First-principles data

Ag₅(AsO₄)F₂ (Amm2, #38) by r2SCAN + spin-orbit coupling (remark: The undoped crystal's own electrons and holes change the coefficient by 10 μV/K or more up to 10²⁰ per cm³ at 300 K, up to 10²⁰ at 600 K and up to 10²¹ at 900 K, and the second set's often at heavier doping and lower temperature too. Those values, of which some even have their sign reversed, hang on the gap, and on giving electrons and holes the same relaxation time. r2SCAN usually makes a gap too narrow. HSE06 gives these bands a gap of 1.15 eV) → intrinsic carrier concentration ni at T = 300 K 8.6e+18 cm^-3, intrinsic carrier concentration ni at T = 600 K 3.7e+19 cm^-3, intrinsic carrier concentration ni at T = 900 K 7.9e+19 cm^-3
Hf₃Pd₄As₄ (Pm, #6) by r2SCAN + spin-orbit coupling (remark: The undoped crystal's own electrons and holes change the coefficient by 10 μV/K or more up to 10²⁰ per cm³ at 300 K, up to 10²⁰ at 600 K and up to 10²¹ at 900 K, and the second set's often at heavier doping and lower temperature too. Those values, of which some even have their sign reversed, hang on the overlap, and on giving electrons and holes the same relaxation time. r2SCAN can close a real gap. HSE06 gives these bands no gap) → intrinsic carrier concentration ni at T = 300 K 1.6e+20 cm^-3, intrinsic carrier concentration ni at T = 600 K 2.2e+20 cm^-3, intrinsic carrier concentration ni at T = 900 K 3.2e+20 cm^-3
barium diselenide (C2/c, #15) by r2SCAN + spin-orbit coupling (remark: The undoped crystal's own electrons and holes change the coefficient by 10 μV/K or more up to 10¹⁹ per cm³ at 900 K, and the second set's often at heavier doping and lower temperature too. Those values, of which some even have their sign reversed, hang on the gap, and on giving electrons and holes the same relaxation time. r2SCAN usually makes a gap too narrow. HSE06 gives these bands a gap of 1.58 eV) → intrinsic carrier concentration ni at T = 600 K 1.7e+16 cm^-3, intrinsic carrier concentration ni at T = 900 K 8.8e+17 cm^-3
Ag₂Sc₂TiS₆ (P-31m, #162) by r2SCAN + spin-orbit coupling (remark: The undoped crystal's own electrons and holes change the coefficient by 10 μV/K or more up to 10¹⁸ per cm³ at 600 K and up to 10¹⁹ at 900 K, and the second set's often at heavier doping and lower temperature too. Those values hang on the gap, and on giving electrons and holes the same relaxation time. r2SCAN usually makes a gap too narrow. HSE06 gives these bands a gap of 1.23 eV) → intrinsic carrier concentration ni at T = 600 K 2.1e+17 cm^-3, intrinsic carrier concentration ni at T = 900 K 4.4e+18 cm^-3
SrAgScSe₃ (P2₁/m, #11) by r2SCAN + spin-orbit coupling (remark: The undoped crystal's own electrons and holes change the coefficient by 10 μV/K or more up to 10¹⁸ per cm³ at 900 K, and the second set's often at heavier doping and lower temperature too. Those values hang on the gap, and on giving electrons and holes the same relaxation time. r2SCAN usually makes a gap too narrow. HSE06 gives these bands a gap of 1.40 eV) → intrinsic carrier concentration ni at T = 600 K 1.1e+16 cm^-3, intrinsic carrier concentration ni at T = 900 K 3.9e+17 cm^-3
SrCaZnN₂ (I4mm, #107) by r2SCAN + spin-orbit coupling (remark: The undoped crystal's own electrons and holes change the coefficient by 10 μV/K or more up to 10¹⁸ per cm³ at 900 K, and the second set's often at heavier doping and lower temperature too. Those values hang on the gap, and on giving electrons and holes the same relaxation time. r2SCAN usually makes a gap too narrow. HSE06 gives these bands a gap of 1.68 eV) → intrinsic carrier concentration ni at T = 600 K 4.2e+15 cm^-3, intrinsic carrier concentration ni at T = 900 K 3.6e+17 cm^-3
arsenopyrite-type RuSbTe by HSE06 + spin-orbit coupling → intrinsic carrier concentration ni at T = 600 K 8.1e+15 cm^-3, intrinsic carrier concentration ni at T = 900 K 5.1e+17 cm^-3
Bi₂Sb₂S₃ (R-3m, #166) by HSE06 + spin-orbit coupling → intrinsic carrier concentration ni at T = 300 K 1.9e+17 cm^-3, intrinsic carrier concentration ni at T = 600 K 6.1e+18 cm^-3, intrinsic carrier concentration ni at T = 900 K 3.1e+19 cm^-3
niobium iron antimonide half-Heusler by r2SCAN + spin-orbit coupling (remark: The undoped crystal's own electrons and holes change the coefficient by 10 μV/K or more up to 10¹⁸ per cm³ at 600 K and up to 10¹⁹ at 900 K, and the second set's often at heavier doping and lower temperature too. Those values, of which some even have their sign reversed, hang on the gap, and on giving electrons and holes the same relaxation time. HSE06 gives these bands a gap of 1.25 eV) → intrinsic carrier concentration ni at T = 600 K 1.3e+17 cm^-3, intrinsic carrier concentration ni at T = 900 K 2.8e+18 cm^-3
Zr₂FePdSb₂ (I-42d, #122) by HSE06 + spin-orbit coupling → intrinsic carrier concentration ni at T = 600 K 4.8e+15 cm^-3, intrinsic carrier concentration ni at T = 900 K 3.7e+17 cm^-3